Calculated properties

r²SCAN+rVV10 run on CsK2SrCl5 [Immm] finished: hole mass (along b) = 0.92 m_e, hole mass (along c) = 42 m_e
r²SCAN+U run on Sr₂VMoO₆ [Cmme] finished: hole mass (along a) = 1.1 m_e, hole mass (along c) = 5.1 m_e, hole mass (along b) = 17 m_e
r²SCAN+rVV10 run on Cs₂Te₂ [Pbam] finished: hole mass (along c) = 0.37 m_e, hole mass (along a) = 1.8 m_e, hole mass (along b) = 2.1 m_e
r2SCAN run on RbK₂Rh₃F₁₂ [R3̄m] finished: hole mass (in the ab plane) = 11 m_e, hole mass (along c) = 31 m_e
r²SCAN+rVV10 run on Tm₂H₂BrCl₃ [P3m1] finished: hole mass (in the ab plane) = 2.0 m_e, hole mass (along c) = 2.5 m_e
r2SCAN run on Na₈GeO₆ [P6₃cm] finished: hole mass (in the ab plane) = 8.4 m_e
r2SCAN run on Ag₃Co(CN)₆ [P3̄1m] finished: hole mass (in the ab plane) = 1.9 m_e, hole mass (along c) = 4.1 m_e
r2SCAN run on CaZr₄N₆ [Cmcm] finished: hole mass (along a) = 0.70 m_e, hole mass (along b) = 1.8 m_e, hole mass (along c) = 2.5 m_e